rhombohedral RbLaSe$_{2}$ (R$\bar{3}$m, #166) by r2SCAN with spin–orbit coupling => Δ$_{SO}$ 0.37 eV, spin splitting ΔE$_{VB}$ 0.00 meV, VB spin-splitting coefficient α 0.00 eV Å, conduction band spin-splitting energy 0.00 meV, spin-splitting coefficient α for conduction electrons 0.00 eV Å
AgBiCr4O14 (I4) by r2SCAN with spin–orbit coupling (remark: The holes are so heavy that they may hop rather than move in bands, which the calculation assumes) => intrinsic carrier concentration at 900 K 2.4e+16 per cm³
Mg3FeO6 (R-3) by r2SCAN+U => second-order elastic constant C$_{11}$ 236 GPa, second-order elastic constant C$_{12}$ 100 GPa, second-order elastic constant C$_{13}$ 98.6 GPa, second-order elastic constant C$_{33}$ 201 GPa, second-order elastic constant C$_{44}$ 33.1 GPa, second-order elastic constant C$_{14}$ 0.4 GPa
tetragonal VRu$_{2}$Pt (P4/mmm, #123) by r2SCAN => interband imaginary permittivity ε″ at 0.5 eV 81, interband imaginary permittivity ε″ at 0.75 eV 72, interband imaginary permittivity ε″ at 1 eV 71, interband imaginary permittivity ε″ at 1.25 eV 56, interband imaginary permittivity ε″ at 1.5 eV 57, interband imaginary permittivity ε″ at 2 eV 51
trigonal KGeO$_{6}$I (P312, #149) by r2SCAN+D3(BJ) => lowest zone-center optical phonon frequency (negative if imaginary) 116.0 1/cm, relative permittivity ε$_{r}$ (electronic contribution, averaged over directions) 2.917, zero-frequency electronic refractive index (directional average) 1.708, optical birefringence (extraordinary minus ordinary) -0.248
triclinic C$_{12}$H$_{10}$CuN$_{12}$ (P$\bar{1}$, #2) by r2SCAN+rVV10 => copper 3d occupation number per atom 9.3, copper 3d band centre (filled states only, valence band top at zero) -2.19 eV, carbon 2p occupation number per atom 2.4, carbon 2p band centre (filled states only, valence band top at zero) -5.38 eV, nitrogen 2p occupation number per atom 3.8, nitrogen 2p band centre (filled states only, valence band top at zero) -4.23 eV
rhombohedral Mg$_{3}$Rh$_{3}$In (R$\bar{3}$m, #166) by r2SCAN => second-order elastic constant C$_{11}$ 208 GPa, second-order elastic constant C$_{12}$ 79.2 GPa, second-order elastic constant C$_{13}$ 69.7 GPa, second-order elastic constant C$_{33}$ 174 GPa, second-order elastic constant C$_{44}$ 61.8 GPa, second-order elastic constant C$_{14}$ 6.3 GPa
trigonal Pa$_{2}$CH$_{2}$ (P$\bar{3}$m1, #164) by r2SCAN => cell volume per atom 13.7 Å3/atom
rhombohedral Sc$_{4}$RhAu$_{2}$Zn (R$\bar{3}$m, #166) by r2SCAN => plasma energy ħω_p 4.50 eV, r.m.s. Fermi speed 4.85 ×10⁵ m/s, λ × ρ$_{0}$ 12.3 ×10⁻¹⁶ Ω m², plasma frequency along the direction where it is lowest 3.90 eV, largest intraband plasma frequency 4.77 eV, figure of merit ρλ along the optimal transport axis 11.1 ×10⁻¹⁶ Ω m²
monoclinic Ge$_{3}$As$_{2}$P (C2/m, #12) by r2SCAN+rVV10 => distance between the nearest germanium and phosphorus atoms 2.34 angstrom, distance between the nearest germanium and arsenic atoms 2.44 angstrom
(111) orthorhombic WB surface by PET-MAD, on structures that it relaxed and DFT didn't (remark: on (111), O next to W, H to B and W) => E$_{a}$(H$_{2}$O(g) dissociative adsorption, MLIP//MLIP) 0.21 eV, dissociation barrier of adsorbed H$_{2}$O (MLIP, on MLIP-relaxed structures) 0.97 eV, MLIP transition-state energy for H$_{2}$O dissociation on MLIP-relaxed structures 0.21 eV, H$_{2}$O dissociation final-state energy E$_{FS}$ (adjacent fragments, ML potential energies and geometries) -0.55 eV
γ-Y$_{2}$Si$_{2}$O$_{7}$, T = 600 K by r2SCAN => force from third-order IFCs as % of that from second-order IFCs at classical thermal displacements 19, percentage of the inverse lifetime of heat-carrying phonons due to four-phonon collisions 19, tunnelling contribution as a percentage of thermal conductivity 20
orthorhombic KLi$_{2}$BO$_{3}$ (Pnma, #62) by r2SCAN => ΔE$_{hull}$ 0.0 meV per atom, atomisation energy per atom 5.00 eV atom⁻¹, ρ 2.28 g/cm3 [lab value: density 2.25 g/cm³ (single crystal, calculated from the measured cell, X-ray diffraction)]
Rb2Al2Si3O10 (Fdd2) by r2SCAN => second-order elastic constant C$_{11}$ 45.0 GPa, second-order elastic constant C$_{12}$ 25.7 GPa, second-order elastic constant C$_{13}$ 10.2 GPa, second-order elastic constant C$_{22}$ 55.3 GPa, second-order elastic constant C$_{23}$ 8.4 GPa, second-order elastic constant C$_{33}$ 87.2 GPa
PdSb$_{2}$(100) with a CuTe(001) overlayer by r2SCAN+rVV10 => work of separation 0.335 J/m2, shortest interatomic distance across the interface 3.18 angstrom, contact potential difference (CPD) 0.0342 eV
hexagonal Cs$_{2}$TiGe$_{3}$O$_{9}$ (P6$_{3}$/m, #176) by r2SCAN => electric field gradient V$_{zz}$ at Cs 11.2 ×10²¹ V/m², η$_{Q}$(Cs) 0.00, Cs NQCC (absolute value) 0.931 MHz, highest nuclear quadrupole resonance frequency of cesium 0.200 MHz, electric field gradient V$_{zz}$ at Ti -1.36 ×10²¹ V/m², η$_{Q}$(Ti) 0.00
tetragonal LaNi$_{2}$B$_{2}$C (I4/mmm, #139) by r2SCAN => ρλ product along the least favorable axis 20.5 ×10⁻¹⁶ Ω m²
Al3O3(PO4) (R3m) by r2SCAN => cell volume per atom 10.1 Å3/atom
ZrSiO$_{4}$(110) with a Ta$_{2}$Ni(110) overlayer by r2SCAN+rVV10 (remark: this method failed a lab check: work of separation) => work of separation 2.14 J/m2
monoclinic La$_{3}$ONSe$_{2}$ (C2/m, #12) by r2SCAN => Fröhlich α (electrons) 2.30, polaron binding energy for electrons 85 meV, m*$_{pol}$ (electron) 1.5 m₀, hole Fröhlich coupling constant 2.92, E$_{bind}$ of the hole polaron 111 meV, h⁺ polaron eff. mass 3.1 m₀
Ni5O8 (R-3m), at 600 K by r2SCAN+U => force from third-order IFCs as % of that from second-order IFCs at classical thermal displacements 18, percentage of the inverse lifetime of heat-carrying phonons due to four-phonon collisions 7, tunnelling contribution as a percentage of thermal conductivity 4
trigonal ordered RbYTe$_{0.5}$Se$_{1.5}$ (P3m1, #156) by r2SCAN+rVV10 => average QTAIM charge of Rb 0.78 e, average QTAIM charge of Y 1.95 e, average QTAIM charge of Te -1.30 e, average QTAIM charge of Se -1.39 e
orthorhombic Al$_{4}$As$_{2}$O$_{9}$ (Pbam, #55), electrons in the conduction band by r2SCAN with spin–orbit coupling => (S²σ/τ)_max at room temperature 4.2 ×10¹⁰ W/(m K² s), (S²σ/τ)_max at T = 600 K 11 ×10¹⁰ W/(m K² s), (S²σ/τ)_max at T = 900 K 20 ×10¹⁰ W/(m K² s)
orthorhombic Hf$_{4}$AuAl$_{3}$ (Pmm2, #25) by r2SCAN => shear modulus 71.5 GPa, E-modulus 182 GPa, Poisson's ratio σ 0.27, ρ 10.8 g/cm3, B 130 GPa, universal elastic anisotropy index 0.51
HoFe2Al (P6_3/mmc, no. 194) by Meep, on r2SCAN => wire-grid polarizer extinction ratio at 365 nm 23.2 dB, transmission of the wire grid at 365 nm 65 %
Ge(111)–Ir$_{2}$Si interface by r2SCAN => interfacial energy 0.881 J/m2
hexagonal Ta$_{2}$Fe$_{3}$Ir (P6$_{3}$/mmc, #194) by r2SCAN => interband imaginary permittivity ε″ at 0.5 eV 125, interband imaginary permittivity ε″ at 0.75 eV 89, interband imaginary permittivity ε″ at 1 eV 53, interband imaginary permittivity ε″ at 1.25 eV 43, interband imaginary permittivity ε″ at 1.5 eV 34, interband imaginary permittivity ε″ at 2 eV 29
trigonal SrMg$_{2}$P$_{2}$ (P$\bar{3}$m1, #164), T = 600 K by r2SCAN => median free path of the heat carriers 23 nm, median heat-carrier speed 3.4 km s⁻¹, median lifetime of heat-carrying phonons 6.3 ps
IrCuO4 (I41md) by PBEsol => cell volume per atom 10.1 Å3/atom
rhombohedral Sr$_{3}$WO$_{6}$ (R$\bar{3}$, #148), Li-for-Sr substitution (LiSr) by r2SCAN with HSE06 band edges => emission FWHM at room temperature for electron capture in charge state 0 0.73 eV
orthorhombic ScCuSnS$_{3}$ (Cmc2$_{1}$, #36) by PBEsol => harmonic mean of the directional hole effective masses 0.720 m₀, Voigt–Reuss–Hill shear modulus 34.61 GPa, polycrystalline Young's modulus (Hill) 80.10 GPa, ν$_{H}$ 0.157, longitudinal wave speed c$_{L}$ in a polycrystal 4.269 km s⁻¹, polycrystalline transverse sound velocity 2.723 km s⁻¹
sudovikovite (PtSe$_{2}$), (0001)-oriented surface, Se termination above Pt by r2SCAN+rVV10 => outward relaxation of surface Se atoms relative to the slab center 0.04 angstrom